Computed values

Au1 Pt3 (space group P4/mmm) | hybrid DFT (HSE06) | volume 16 Å³ per atom
F6 Ni1 P1 Rb1 (space group P3) | CHGNet 0.3.0 (machine-learned potential) | volume 18 Å³ per atom
ScZr3C3O (space group P4/mmm) | DFT (r2SCAN) | volume 13 Å³ per atom
La1 Li1 Mg1 Pd2 (space group F222) | HSE03 | volume 21 Å³ per atom
Cr1 Mn2 Ru1 (space group P4/mmm) | DFT (r2SCAN) | volume 14 Å³ per atom
Bi1 Li1 O1 Se1 (space group P4/nmm) | hybrid DFT (HSE06) | volume 18 Å³ per atom
Ba1 Mg1 O1 Po1 (space group P6_3mc) | DFT (r2SCAN) | volume 29 Å³ per atom
P3 Sc7 (space group P6_3mc) | DFT (r2SCAN) | volume 20 Å³ per atom
CaHgF4 (space group P4/mmm), 1 + 1 superlattice | DFT (LDA) | volume 13 Å³ per atom
Ag1 B1 C4 N3 P1 (space group R3m) | DFT (r2SCAN) | volume 20 Å³ per atom
Ir1 Pd2 Sc4 Zn1 (space group R-3m) | DFT (r2SCAN) | volume 18 Å³ per atom
Al2 C2 Cr3 Nb1 (space group P3m1), -3% biaxial strain in the (0001) plane | DFT-PBEsol | volume 11 Å³ per atom
Al4 As2 Ga1 In1 P4 (space group Cm), +4.5% uniaxial strain along [001] | DFT (r2SCAN) | volume 23 Å³ per atom
Ta2 V1 (space group Cmcm) | DFT (r2SCAN) | volume 17 Å³ per atom
Sr2Cr0.5Al0.5TaO6 (space group Fm-3m), random alloy | r2SCAN+U (remark: The cell didn't keep the structure that is given, since the atoms of one kind of site moved 0.14 Å together, so its values are those of a distorted form) | volume 12 Å³ per atom
Y3C (space group Immm) | DFT-PBEsol (remark: doubtful: it relaxed to a cell whose proportions differ from the given one's by over 8%) | volume 25 Å³ per atom